F₆Rb₃Sc [#225] | r2SCAN | enthalpy of formation -3.52 eV atom⁻¹
Fe₂I₈Ra [#2] | r2SCAN+U+rVV10 | ΘCW -96 K
Pnma CaZrO₃ (010)/Fm-3m Ag (100) | r2SCAN+rVV10 (remark: an idealized interface; this method failed its lab check) | frozen-ion A/C of the interface -0.2 m²/F | ΔEOT (frozen ions) -0.1 Å
Lu₄O₁₂Zr₃ [#2] | r2SCAN shifted to the HSE06 gap | energy at which direct absorption first reaches 1 per micrometre 5.94 eV | calculated blueshift of the absorption onset from the bandgap 0.04 eV | energy at which direct absorption first reaches 10 per micrometre 6.35 eV | α_dir(589 nm) 0.00 per μm | ideal solar cell efficiency for a 0.5 μm thick absorber with direct absorption only 0.0 %
Ag₈Ga₄Mg [#12] | r2SCAN | enthalpy of formation -0.01 eV atom⁻¹
V12PtSi3 [Pmmm] | r2SCAN | ⟨V_Bader⟩(V) 11.1 Å3 | ⟨V_Bader⟩(Pt) 21.7 Å3 | ⟨V_Bader⟩(Si) 17.8 Å3
AgCuLa₂Mg₄ [#38] | r2SCAN | ratio of absorption cross-section to particle volume for a small sphere suspended in water at wavelengths of 400 to 700 nm 22 μm²/μm³ | ratio of absorption cross-section to particle volume for a small sphere suspended in water at wavelengths of 700 to 1350 nm 4.2 μm²/μm³
O₆Sc₃V(0001) surface [#148] | r2SCAN (remark: may be polar) | surface energy σ 1.50 J/m²
KO₆TeV [#163] | r2SCAN | abs(CQ) for V 0.248 MHz | highest ν_NQR(V) 0.053 MHz | Te-site Vzz 0.87 ×10²¹ V/m² | ηQ(Te) 0.00 | O-site Vzz 8.06 ×10²¹ V/m² | ηQ(O) 0.29
FeZnZr₂ [#123] | r2SCAN | ρλ product along the least favorable axis 15.6 ×10⁻¹⁶ Ω m² | current spin polarization 27 %
Ru (0001)/Al₂SiO₅ (101) interface | r2SCAN+rVV10 with HSE06 band edges | n-type Schottky barrier height 2.91 eV
Fe3Pd [Fm-3m] | phonons alone in PBEsol, with the spins held in order, at 300 K | electronic mean free path ℓ (300 K, phonon scattering only) 48.1 nm | ρph(300 K) 4.18 μΩ·cm